L21 AgAuZn2 | PBEsol + spin-orbit coupling | median phonon energy weighted by contribution to the resistivity at 77 K: 6.2 meV
SrAlTaO5 (C2/c, no. 15), temperature: 300 K | r²SCAN | frequency at 50% cumulative lattice thermal conductivity for 100 nm grains: 90 cm⁻¹ | frequency at 90% cumulative lattice thermal conductivity for 100 nm grains: 375 cm⁻¹
cubic LuPd (110)/monoclinic As2Se3 (010) junction | r2SCAN+rVV10 | shortest interatomic distance across the interface: 2.40 angstrom | interface dipole potential step ΔV: -1.24 eV
GeNbCl6F2 (C2/m, no. 12) | r2SCAN+rVV10 | net spin moment: 0.0 μ_B/atom
LiCuNiF6 (P4_2nm, no. 102) | r2SCAN+U shifted to the HSE06 gap | real part of the refractive index at 589 nm with the electric field perpendicular to c: 2.09 | real part of the refractive index for E ∥ c at 589 nm: 1.99
Zr4Ti2BSb2 (Amm2, no. 38) | vdW-DF-C09 | calculated band gap Eg: 0.0 eV
PaCl5 (C2/c, no. 15), conduction electrons | HSE06 + spin-orbit coupling (remark: The electrons are so heavy that they may hop rather than move in bands, which the calculation assumes) | S (600 K, doping 1e+18 cm⁻³): -827 uV/K | S (600 K, doping 1e+19 cm⁻³): -628 uV/K | S (600 K, doping 1e+20 cm⁻³): -430 uV/K | S (600 K, doping 1e+21 cm⁻³): -226 uV/K
CaAl2SiO6 (Cc, no. 9), Mn at the Al position, 4a site (0.3, 0.4, 0.97), most favorable growth conditions for the defect | r2SCAN with HSE06 band edges (remark: further charges may be stable) | E_form at the VBM (q = -3): 18.51 eV | E_form at the VBM (q = -4): 25.61 eV
Hf2NbC3(0001) surface (P-3m1, no. 164), terminated by half a layer of Nb over C | r²SCAN | work function: 3.0 eV
Mg2Y3In(110) surface (P4/mmm, no. 123), 8.0 Å thick film | GGA-PBEsol | calculated band gap Eg: 0.0 eV
YIrBN (P4/nmm, no. 129) | r²SCAN | modulus of rigidity: 109 GPa | elastic modulus (E): 281 GPa | lateral contraction ratio ν: 0.29 | D_calc: 9.82 g/cm3 | bulk modulus: 219 GPa | universal anisotropic index: 0.19
Li2CaI4 (Cmmm, no. 65) | r2SCAN+rVV10 | incompressibility: 19 GPa
Mg replacing Al or Ga at the interface of Al0.25Ga0.75As grown on GaAs(001), 1.56×10¹⁴/cm² | HSE06 | energy at the Ga site in bulk GaAs relative to the main interface site: -0.01 eV | energy of the Ga-site substitutional defect in the first atomic layer on the GaAs side, relative to the primary interface site: 0.00 eV | site energy when replacing gallium in the second atomic layer of Al0.25Ga0.75As, with the main interface site taken as zero: 0.00 eV | energy at the Ga site in bulk Al0.25Ga0.75As relative to the main interface site: 0.02 eV
L10 AgSbTe2(110) surface | r2SCAN+rVV10 | work function: 4.5 eV
PaSnCl6 (R-3) | r2SCAN+rVV10 | opposite-spin valence band edge below the VBM: 1.80 eV | conduction band edge splitting ΔEc between spin channels: 0.39 eV
ZrGeO4 (I41/a) | r²SCAN | incompressibility: 228 GPa [experiment: bulk modulus = 238 GPa]
TaNi3 (P2_1/m, no. 11) | vdW-DF3-opt2 | E_f: -0.4 eV atom⁻¹
Na3Ba3As2Bi (P-62m, no. 189) | BEEF-vdW | electron effective mass: 0.10 m_0
Ca2Rh4AuSb3 (P-4m2, no. 115) | r²SCAN | density of states at the Fermi level with spin-orbit coupling: 0.57 per eV per atom
C13H18N2O5 (P21) | r²SCAN | non-SOC r2SCAN band gap: 3.59 eV
Al2BiSb (I-42d, no. 122) | r²SCAN | non-SOC r2SCAN band gap: 1.11 eV
ZrIrPtCu (Pmmm, no. 47) | r²SCAN | Im ε_inter at ħω = 0.5 eV: 11 | Im ε_inter at ħω = 0.75 eV: 16 | Im ε_inter at ħω = 1 eV: 17 | Im ε_inter at ħω = 1.25 eV: 19 | Im ε_inter at ħω = 1.5 eV: 31 | Im ε_inter at ħω = 2 eV: 41
Bi3BO6 (Pnma, no. 62) | r²SCAN | convex hull distance ΔE_hull: 85 meV atom⁻¹ | E_coh: 4.57 eV atom⁻¹ | D_calc: 8.21 g/cm3 | SOC-corrected formation energy: -1.422 eV atom⁻¹
Ti3W5 (Im-3m, no. 229) | HSE06 | wavenumber of the lowest-lying optical phonon at the Brillouin zone centre (negative if imaginary): 104.6 cm⁻¹